Calculated properties

FeCo2Zn(311) slab [No. 225]
functional: r²SCAN
surface formation energy: 2.19 J m-2

K2HfSe3 [No. 36]
functional: HSE
theoretical bandgap energy: 2.43 eV

PdAuSb2 [P-3m1]
functional: GGA-PBEsol
intrinsic resistivity at 300 K: 15.3 micro-ohm cm

BaZrSe3 [Pnma]
functional: r²SCAN+rVV10
density-of-states mass of conduction electrons: 0.90 m₀
CB effective density of states at 300 K: 2.1e+19 per cm³
gap to the next-higher conduction band: 0.02 eV
hole effective mass mp*: 0.61 m₀
valence-band density-of-states effective mass: 0.68 m₀
effective density of states in the valence band at 300 K: 1.4e+19 per cm³

ZnV2O6 [No. 60], Al_Zn
functional: r²SCAN with HSE06 band edges
remark: further charges may be stable
free-to-bound emission linewidth at 300 K (hole capture in charge state 0): 0.53 eV

TbPdGa [No. 62]
functional: r²SCAN
intrinsic resistivity at 300 K: 48.0 micro-ohm cm

clinopyroxene MgGeO3 [C2/c], Mg vacancy, site 4e at 0 0.73 0.25, in the growth that favours it most
functional: r²SCAN with HSE06 band edges
remark: further charges may be stable
E_form (EF at midgap): 3.30 eV

K3TlLa2O6 [C2/m]
functional: HSE
theoretical Eg^dir: 3.35 eV
theoretical SOC-corrected band gap: 3.22 eV
theoretical smallest direct gap including spin–orbit coupling (SOC): 3.33 eV

La3AgAu [No. 63]
functional: r²SCAN
bulk modulus B: 45 GPa

(C6H8N4)Cl2 [No. 12]
functional: r²SCAN + SOC
spin splitting of the valence band: 0.00 meV
k-linear spin-splitting coefficient of the valence band: 0.00 eV Å
spin splitting ΔCB: 0.00 meV
coefficient α of the linear-in-k spin splitting in the conduction band: 0.00 eV Å

Si2S3O [No. 5]
functional: PET-OMAD-S (machine-learned potential)
average volume per atom: 20.3 Å^3/atom

La2AlSi2 [No. 71]
functional: OFR2
mean density of states in a window of roughly ±0.2 eV centred on EF: 0.720 states/eV per atom

InP, palladium hopping between interstitial positions, charge state 0
functional: r²SCAN
migration barrier in all three dimensions: 0.58 eV

SnPtSSe3 [No. 6]
functional: GW (G₀W₀@r²SCAN)
theoretical smallest direct gap: 1.748 eV

MgMnN2 [R-3m], at 300 K
functional: r²SCAN
median MFP of heat-carrying phonons: 49 nm
median heat-carrier speed: 5.0 km s⁻¹
median relaxation time of heat-carrying phonons: 9.2 ps

Na2CrSiO4(CO3) [No. 11]
functional: r²SCAN+U shifted to the HSE06 gap
static refractive index n(0): 1.81
optical permittivity ε_opt: 3.27
n at 589 nm: 1.95
static electronic birefringence: 0.178
birefringence at 589 nm: 0.349
direct absorption edge (α = 1 μm⁻¹): 2.52 eV

SrLaAsTe [No. 160]
functional: r²SCAN+rVV10
zz component of the Sr electric-field-gradient tensor in its principal axis system: -0.60 ×10²¹ V/m²
electric field gradient asymmetry η at the strontium nucleus: 0.00
modulus of the strontium nuclear quadrupole coupling e²Qq/h: 4.44 MHz
frequency of the uppermost Sr NQR line: 0.740 MHz
zz component of the La electric-field-gradient tensor in its principal axis system: 2.29 ×10²¹ V/m²
electric field gradient asymmetry η at the lanthanum nucleus: 0.00

TaO(PO4) [No. 62], Va_Ta, under the most favorable growth conditions for the defect
functional: r²SCAN with HSE06 band edges
remark: further charges may be stable; By its imaginary polar vibration the perfect crystal would distort at 0 K, and these numbers are for the undistorted form
E_form (EF at midgap): 8.30 eV

Tl2PdBr3F [No. 38]
functional: r²SCAN+rVV10
E_above_hull: 21 meV atom⁻¹
E_coh: 3.04 eV per atom
crystallographic density Dx: 6.53 g/cm3
DFT+SOC formation energy: -0.916 eV per atom

SrFe2(PO4)2·2H2O [No. 12]
functional: r²SCAN+U shifted to the HSE06 gap
static refractive index n(0): 1.70
optical permittivity ε_opt: 2.89
n at 589 nm: 1.72
static electronic birefringence: 0.043
birefringence at 589 nm: 0.045
Abbe no.: 59

SrNiZnGe2 [No. 119]
functional: r²SCAN
R(450 nm): 52 %
R(550 nm): 45 %
R(633 nm): 39 %
R(650 nm): 37 %

RbScPuBr6 [No. 163]
functional: r²SCAN+rVV10 shifted to the HSE06 gap
RI at 589 nm (polarization ⊥ c): 1.76
RI at 589 nm (along c): 1.89

Sr2Pt3AlSi4 [No. 115]
functional: r²SCAN
C11: 190 GPa
C12: 63.3 GPa
C13: 91.9 GPa
C33: 189 GPa
C44: 58.3 GPa
C66: 33.9 GPa

CdSbAsO6 [No. 163]
functional: r²SCAN
modulus of the oxygen nuclear quadrupole coupling e²Qq/h: 7.16 MHz
frequency of the uppermost O NQR line: 2.01 MHz